compound  symmetry  case  observed  functional  remark  result
AgPd₂O₄  C2/m, monoclinic  -  -  DFT (r2SCAN)  -  D(EF) 0.44 per eV per atom
Sr-gehlenite (Sr₂Al₂SiO₇)  Cmm2, orthorhombic  -  Sr2Al2SiO7 (P-421m): formation enthalpy = -941.83 kcal/mol, or -3.4035 eV/atom (298 K)  DFT (r2SCAN)  -  formation energy -3.31 eV atom⁻¹
RbMoO₂(AsO₄)  Fddd, orthorhombic  -  -  DFT (r2SCAN)  -  ratio of bulk to shear moduli (K/G) 1.84; P-wave velocity VP 4.14 km s⁻¹; S-wave velocity VS 2.32 km s⁻¹; average elastic wave velocity vm 2.58 km s⁻¹; Debye temperature 304 K; minimum lattice thermal conductivity 0.77 W/m·K
NiAs-type titanium monoselenide  -  Zn incorporated on the Ti sublattice, 1 in 18  -  rev-vdW-DF2  -  density of electronic states g(E) within roughly 0.4 eV on either side of the Fermi level 0.772 states/eV per atom
Hf₃BC₃  P4/mmm, tetragonal  -  -  MS-B86bl  -  volume per atom 11.8 Å³/atom
NaCaBi  P4/nmm, tetragonal  -  -  r2SCAN+rVV10  -  incompressibility 19 GPa
ordered Ga₀.₈Al₀.₂P₀.₄As₀.₆  R3m, rhombohedral  -  -  MS2  -  conduction-band effective mass 0.10 mₑ
Mn₃CoAs₂  P4̄m2, tetragonal  -  -  DFT (r2SCAN)  metallic, and in good metals electrons carry most of the heat  ratio of bulk to shear moduli (K/G) 1.95; P-wave velocity VP 4.76 km s⁻¹; S-wave velocity VS 2.63 km s⁻¹; average elastic wave velocity vm 2.93 km s⁻¹; Debye temperature 354 K; minimum lattice thermal conductivity 0.92 W/m·K
Sc₂AgZn₃  Fmmm, orthorhombic  -  -  DFT (r2SCAN)  -  volume per atom 17.6 Å³/atom
KCa(CO₃)₂  C2/c, monoclinic  -  -  DFT (r2SCAN)  -  Vzz at the K nucleus -0.81 ×10²¹ V/m²; η of the EFG at K 0.08; magnitude of CQ(K) 1.18 MHz; K NQR frequency ν_NQR (highest line) 0.591 MHz; Vzz at the Ca nucleus -1.58 ×10²¹ V/m²; η of the EFG at Ca 0.01
Si₆Se₉₄ glass (at.%)  -  -  -  r2SCAN with HSE06's shift  a learned potential made the glass; this method failed a lab check: Tauc gap, between like materials  calculated optical band gap (Tauc) 1.509 eV
ordered Al₂SiSe₀.₅S₀.₅  I4̄, tetragonal  -  -  DFT (LDA)  -  formation energy -0.34 eV atom⁻¹